CaBePu2N4 (Cmcm, no. 63) by r²SCAN => energy above hull 40 meV/atom, cohesive energy 5.29 eV/atom, states at Fermi level 0.14 per eV per atom, unenhanced Sommerfeld coefficient 2.64 mJ/(mol K²), density 9.08 g/cm³, formation energy with spin-orbit coupling -1.389 eV/atom
RaLaBr4 (C2/c, no. 15) by r2SCAN+rVV10 => energy above hull 1 meV/atom, cohesive energy 4.26 eV/atom, states at Fermi level 0.09 per eV per atom, unenhanced Sommerfeld coefficient 1.26 mJ/(mol K²), density 5.44 g/cm³, formation energy with spin-orbit coupling -2.288 eV/atom